Computed values

- InSb3Te6 [R-3m, rhombohedral]: rev-vdW-DF2 magnetization M 0.00 μB per atom
- NiSn [P21/m], on the lattice of CuSn: PBEsol electronic density of states near the Fermi level (within about 0.2 eV) 0.647 states/eV per atom, Fermi velocity averaged over the Fermi surface 5.333 10⁵ m/s
- Cu2MoS4 [P-42m], holes: r2SCAN + spin-orbit coupling (remark: The undoped crystal's own electrons and holes change the coefficient by 10 μV/K or more up to 10¹⁸ per cm³ at 900 K, and the second set's often at heavier doping and lower temperature too. Those values hang on the gap, and on giving electrons and holes the same relaxation time. r2SCAN usually makes a gap too narrow. HSE06 gives these bands a gap of 1.82 eV) thermopower S with 1e+18 carriers/cm³ at 900 K 643 μV/K, thermopower S with 1e+19 carriers/cm³ at 900 K 572 μV/K, thermopower S with 1e+20 carriers/cm³ at 900 K 376 μV/K, thermopower S with 1e+21 carriers/cm³ at 900 K 188 μV/K
- Zr4InAl [C2/m]: r2SCAN plasma frequency 3.52 eV, root mean square (RMS) electron velocity on the Fermi surface 4.37 ×10⁵ m/s, bulk resistivity × electron mean free path 18.7 ×10⁻¹⁶ Ω m², plasma frequency along the direction where it is lowest 2.51 eV, maximum plasma energy ħω_p 4.49 eV, ρλ product along the best axis 12.2 ×10⁻¹⁶ Ω m²
- Fr2EuH4 [I4/mmm, tetragonal]: r2SCAN+rVV10 E_hull 46 meV atom⁻¹, volumetric mass density 5.64 g/cm3, energy of formation including the spin-orbit interaction -0.390 eV/atom
- Cu2MgIn2S5 [C2, monoclinic], (20-1)-oriented surface: r2SCAN surface energy γ 0.56 J m⁻²
- C10H4Cl2N2S [P-1, triclinic]: r2SCAN+rVV10 E_hull 334 meV atom⁻¹, E_coh 5.27 eV/atom, volumetric mass density 1.81 g/cm3
- magnesium germanium nitride [I-42d, tetragonal], Ni-on-Mg substitution: r2SCAN with HSE06 band edges ZPL energy for electron capture by the +1 charge state 2.67 eV, relaxation energy for electron capture in charge state +1 0.60 eV, average phonon energy for electron capture in charge state +1 63 meV, Huang–Rhys factor S (lower bound, electron capture, q = +1) 9.4, classical electron capture barrier for charge state +1 1.80 eV, E_em (radiative e⁻ capture, initial charge +1) 2.07 eV